Simulation summary

[r2SCAN meta-GGA] Prussian blue analogue CdPd(CN)6: number of 4d electrons per cadmium atom in filled states = 10, barycentre of the filled part of the Cd 4d band referenced to the valence band edge E_v = -4.64 eV, number of 4d electrons per palladium atom in filled states = 8.4, barycentre of the filled part of the Pd 4d band referenced to the valence band edge E_v = -4.12 eV, number of 2p electrons per carbon atom in filled states = 2.5, barycentre of the filled part of the C 2p band referenced to the valence band edge E_v = -1.89 eV
[Stillinger-Weber (force field)] Hg4S3Te (Pm): lowest zone-center optical phonon frequency (negative if imaginary) = 45.36 cm-1
[HSE06 hybrid DFT] MgCdSn2As4 (I-4): calculated minimum direct band gap = 0.797 eV
[r2SCAN+rVV10] V2WSe6 (C2/m): elastic tensor component C46 = 19.0 GPa
[r2SCAN with spin–orbit coupling] SmAlGe (I4_1md), free holes (remark: The undoped crystal's own electrons and holes change the coefficient by 10 μV/K or more up to 10²⁰ per cm³ at 300 K, up to 10²⁰ at 600 K and up to 10²¹ at 900 K, and the second set's often at heavier doping and lower temperature too. Those values, of which some even have their sign reversed, hang on the overlap, and on giving electrons and holes the same relaxation time. r2SCAN can close a real gap. In the DFT code and without spin-orbit coupling, HSE06 gives these bands no gap): maximum PF/τ at 300 K = 23 ×10¹⁰ W/(m K² s), maximum PF/τ at 600 K = 60 ×10¹⁰ W/(m K² s), maximum PF/τ at 900 K = 78 ×10¹⁰ W/(m K² s)
[r2SCAN+rVV10 shifted to the HSE06 gap] Sr2ZnTe3 (Pnma): calculated offset of the absorption onset above the band gap = 0.23 eV, energy at which direct absorption first reaches 10 per micrometre = 2.98 eV, coefficient of direct absorption for 589 nm light = 0.00 per μm, maximum theoretical PV efficiency for a 0.5-micrometer-thick absorber (direct absorption only) = 12.6 %
[r2SCAN meta-GGA] Cu3Mo2O9 (P-1), at 300 K: κ-weighted median phonon group velocity for transport along the least conductive direction = 0.96 km s⁻¹
[r2SCAN meta-GGA] BaIrGe2 (Cmcm): interband ε_2 averaged over 800–2500 nm = 24
[r2SCAN meta-GGA] CaAgGaF6 (P-31c): number of 4d electrons per silver atom in filled states = 10, barycentre of the filled part of the Ag 4d band referenced to the valence band edge E_v = -0.57 eV, number of 4s electrons per gallium atom in filled states = 0.4, barycentre of the filled part of the Ga 4s band referenced to the valence band edge E_v = -7.16 eV, number of 4p electrons per gallium atom in filled states = 0.5, barycentre of the filled part of the Ga 4p band referenced to the valence band edge E_v = -5.29 eV
[PBEsol with spin–orbit coupling] Au3TiTe4 (P-43m): superconducting gap Δ = 0.11 meV, London penetration depth λ_L = 100 nm, ξ = 420 nm, renormalized Sommerfeld coefficient γ_0(1 + λ_ep) = 17 mJ/(K² mol of formula units), density of states at the Fermi level for both spins = 0.59 per eV per atom, plasma energy ħω_p = 2.4 eV
[r2SCAN meta-GGA] BaSrPdO3 (C2/m) (remark: without LO-TO splitting): maximum zone-center phonon frequency (no LO-TO splitting) = 568 cm-1
[r2SCAN meta-GGA] Au5Zn2 (C2/c): total DOS at the Fermi energy calculated with SOC = 0.24 per eV per atom
[r2SCAN meta-GGA] Mg3MnS4 (P2/c): magnetic moment = 0.00 μ_B/atom
[r2SCAN meta-GGA] YMgCrS4 (Imma): spacing between the uppermost valence band and the next one of like spin = 0.00 eV
[r2SCAN meta-GGA] Ca2Mg2Al15 (R-3m) (remark: metallic, and in good metals electrons carry most of the heat): K/G = 2.33, longitudinal sound velocity = 6.58 km s⁻¹, sound velocity v_T (shear mode) = 3.44 km s⁻¹, mean acoustic wave velocity = 3.85 km s⁻¹, characteristic Debye temperature Θ = 431 K, minimum lattice thermal conductivity = 1.1 W/(m K)
[r2SCAN+U] Ga2CrMoO6 (C2/c): elastic tensor component C46 = 10.0 GPa
[r2SCAN meta-GGA] LaIrAl4 (Cmcm): compression modulus = 90 GPa
[r2SCAN+rVV10] PaHIBr (R3m): total DOS at the Fermi energy calculated with SOC = 0.05 per eV per atom
[MACE-MPA-0 (machine-learned potential)] RhSn2 (Pnma), shear strain of +3.6% between the [001] and [100] directions: ΔE vs. the undeformed cell = 2.758 meV atom⁻¹, shear stress component = 1.165 GPa
[r2SCAN+U] TlAg2CrF8 (P2/m): convex hull distance ΔE_hull = 48 meV atom⁻¹, crystal density = 5.66 g cm⁻³, ΔH_f (incl. SOC) = -2.043 eV per atom
[r2SCAN shifted to the HSE06 gap] NaLu(SO4)2 (P2_1/m): energy at which direct absorption first reaches 1 per micrometre = 8.03 eV, calculated offset of the absorption onset above the band gap = 0.21 eV, energy at which direct absorption first reaches 10 per micrometre = 8.16 eV, coefficient of direct absorption for 589 nm light = 0.00 per μm, maximum theoretical PV efficiency for a 0.5-micrometer-thick absorber (direct absorption only) = 0.0 %
[HSE06 hybrid DFT] Cs2Hg3Ti2S8 (P-1): lowest zone-center optical phonon frequency (negative if imaginary) = 20.18 cm-1
[r2SCAN meta-GGA] ScTiN (F-43m): crystal density = 4.16 g cm⁻³, energy above the lowest-energy combination of other phases = 97 meV atom⁻¹, cohesive energy = 5.87 eV per atom, DOS(E_F) = 0.37 per eV per atom
[vdW-DF3-opt1] BeCu2SiTe4 (I-42m) (remark: doubtful: it includes the strain energy of another functional's geometry): formation energy = -0.09 eV per atom
[r2SCAN+rVV10 and r2SCAN] Sn5O6 (P2_1/c): ⟨ħω_LO⟩ = 60 meV
[r2SCAN meta-GGA] Ta3Ti3WIr5 (Cmm2), external pressure of 2.5 GPa: longest Ta bond length in the first coordination shell = 3.509 angstrom, volumetric strain = -0.936 %
[r2SCAN meta-GGA] Y3Ga4Si2 (C2/m): Y 4d projected DOS at the Fermi level (states/eV per Y atom) = 0.47, Ga 4s projected DOS at the Fermi level (states/eV per Ga atom) = 0.011, Ga 4p projected DOS at the Fermi level (states/eV per Ga atom) = 0.11, Si 3p projected DOS at the Fermi level (states/eV per Si atom) = 0.090
[PET-OMat-S (machine-learned potential)] PbCd4Se5 (R3m): formation energy = -0.57 eV per atom
[r2SCAN+rVV10] C13H15IO4 (P1): average Bader charge of C = 0.23 e, average Bader charge of H = 0.10 e, average Bader charge of O = -1.12 e, average Bader charge of I = 0.04 e
[HSE06 hybrid DFT] KSCN (Pbcm): calculated direct gap E_g^dir = 5.40 eV, crystal density = 1.84 g cm⁻³, energy above the lowest-energy combination of other phases = 86 meV atom⁻¹ [lab value: density 1.89 g/cm³ (293 to 298 K)]
[r2SCAN meta-GGA] Sc6Al2N (Fm-3m): compression modulus = 83 GPa
[r2SCAN meta-GGA] Pt3Ni on amorphous SiO2 (remark: a learned potential made the glass): effective workfunction Φ_eff = 4.98 eV, Φ_m,vac (separated metal slab) = 5.35 eV, unrelaxed W_sep = 0.484 J/m²